At the r²SCAN+rVV10 level, AuBi₂Se [R3̄m] shows a ρ × λ (worst axis) of 10.1 ×10⁻¹⁶ Ω m².

According to r2SCAN, Ti₃Pd₄P₄ [Pm] has a ρ × λ (worst axis) of 132 ×10⁻¹⁶ Ω m².

At the r2SCAN level, Ca₂Pt₃AgAl₄ [P4̄m2] shows a ρ × λ (worst axis) of 24.5 ×10⁻¹⁶ Ω m².

According to r2SCAN, Ti₂Pt₃Cu₄ [C2/m] has a ρ × λ (worst axis) of 28.5 ×10⁻¹⁶ Ω m².

At the r2SCAN level, La₃Au₈In₃ [Immm] shows a ρ × λ (worst axis) of 26.6 ×10⁻¹⁶ Ω m².

According to r²SCAN+U, Ag₂FeTeO₆ [P2₁/c] has a ρ × λ (worst axis) of 390 ×10⁻¹⁶ Ω m² and a spin polarization P of the electric current of -100 %.

At the r2SCAN level, Co3Pt5 [Cmmm] shows a ρ × λ (worst axis) of 12.2 ×10⁻¹⁶ Ω m² and a spin polarization P of the electric current of 45 %.

According to r2SCAN, Dy₄Zn₅Ge₆ [Cmc2₁] has a ρ × λ (worst axis) of 207 ×10⁻¹⁶ Ω m².